DFT results

When double perovskite Sr2CuIrO6 (gap: own) is calculated with r2SCAN with the gap of VASP's r2SCAN, with independent particles, the film thickness required to reach an optical density of 3 at 193 nm is 175 nm, the optical constant n of the film at a wavelength of 193 nm is 1.62 and the film k at 193 nm is 0.61.